Computed values

crystal  symmetry  theory  remark  result
Na2BaCuV2O8  C2/c, monoclinic  DFT (r2SCAN)  -  unit cell volume (56 atoms) 746.5 Å³; volume per atom 13.33 Å³
Pd2Au7  P-31m  PET-OMat-S (machine-learned potential)  -  unit cell volume 155.7 Å³; number of formula units Z 1; volume per atom 17.30 Å³
TlIn(BO3)2  R32, rhombohedral  DFT (r2SCAN)  -  unit cell volume (hexagonal axes, Z = 6) 660.0 Å³
BiMgSbTeO8  C2  DFT (r2SCAN)  -  unit cell volume (48 atoms) 580.3 Å³
Bi4SeS2Te3  Pm, monoclinic  SCAN+rVV10  -  unit cell volume (20 atoms) 612.3 Å³
TiNi2Al5  I4/mmm, tetragonal  EAM (force field)  doubtful: it relaxed to a cell whose proportions differ from the given one's by over 8%  unit cell volume (Z = 2) 249.3 Å³; volume per atom 15.58 Å³
Mg5Zn3Se6Te2  P1, triclinic  DFT-LDA  -  unit cell volume 407.9 Å³; number of formula units Z 1
SnSiO4  Ima2, orthorhombic  DFT (r2SCAN)  -  unit cell volume 565.7 Å³; number of formula units Z 4
TiCoSn  F-43m  DFT (PBEsol)  -  unit cell volume 202.4 Å³; number of atoms in the cell 12
Ba4HfO6  R-3c, rhombohedral  r2SCAN+rVV10  -  unit cell volume (hexagonal axes, 66 atoms) 1189 Å³
Pt6Ni5Si  Cmmm, orthorhombic  r2SCAN+rVV10  -  unit cell volume (Z = 2) 311.8 Å³; volume per atom 12.99 Å³
Mo3VS7Se  P3m1, trigonal  DFT-LDA  doubtful  unit cell volume 202.7 Å³; number of formula units Z 1; volume per atom 16.89 Å³
Sn2Si4GeC  Pm, monoclinic  N12  -  unit cell volume 162.2 Å³; number of formula units Z 1; volume per atom 20.27 Å³
CsZn2I5  C2  DFT (r2SCAN)  -  unit cell volume (Z = 2) 683.7 Å³
LaMg2Cd  Fm-3m, cubic  DFT (PBE)  -  unit cell volume (Z = 4) 404.6 Å³
PaO2Cl  Cmcm  r2SCAN+rVV10  -  unit cell volume (Z = 4) 247.2 Å³
NbTa5C6  P-3m1, trigonal  PET-OMAD-S (machine-learned potential)  -  unit cell volume (12 atoms) 131.5 Å³
Y2Pd  I4/mmm  DFT (r2SCAN)  -  unit cell volume 151.6 Å³; number of atoms in the cell 6
In2Mg  C2/m, monoclinic  SG4  -  unit cell volume (Z = 4) 282.6 Å³
Gd2Pt2Cu3Zn5  R3m, rhombohedral  r2SCAN+rVV10  -  unit cell volume (hexagonal axes) 543.6 Å³; number of formula units Z 3
La2ZnO4  Pnma, orthorhombic  hybrid DFT (HSE06)  -  unit cell volume (Z = 4) 482.4 Å³; volume per atom 17.23 Å³
Hf5TiMo2N4  C2, monoclinic  DFT (r2SCAN)  -  unit cell volume 342.8 Å³; number of atoms in the cell 24
HfPtSe4  P2/m, monoclinic  PBE+D3(BJ)  -  unit cell volume 134.3 Å³; number of atoms in the cell 6; volume per atom 22.39 Å³
Pt5Bi4Te2  P-3m1  r2SCAN+rVV10  -  unit cell volume (Z = 1) 256.6 Å³
La6Ir3Sn  P21/m, monoclinic  DFT (r2SCAN)  -  unit cell volume 611.2 Å³; number of atoms in the cell 20
Ge2MnSe4  R-3m, rhombohedral  rVV10  -  unit cell volume (hexagonal axes) 491.7 Å³; number of atoms in the cell 21; volume per atom 23.41 Å³
Cd2Mg2SSe3  Amm2, orthorhombic  DFT (PBEsol)  -  unit cell volume (16 atoms) 418.9 Å³
GaAl2P2As  Imm2, orthorhombic  DFT (PBEsol)  -  unit cell volume (Z = 2) 253.9 Å³
Ba8RhPt2Ag  P2/m, monoclinic  DFT (r2SCAN)  -  unit cell volume (12 atoms) 537.1 Å³
ScSeS  P-1, triclinic  r2SCAN+rVV10  -  unit cell volume 126.5 Å³; number of formula units Z 2
LiRhAl2  Fm-3m, cubic  DFT (r2SCAN)  -  unit cell volume 217.1 Å³; number of formula units Z 4
LaHf2N3  Immm, orthorhombic  DFT (PBEsol)  -  unit cell volume 167.6 Å³; number of formula units Z 2; volume per atom 13.97 Å³